crystal, theory, remark, out-of-plane electronic dielectric constant of the film
hexagonal BeO(10-10)/rutile RuO2(101) junction, r2SCAN+rVV10, this method missed its lab check, 2.95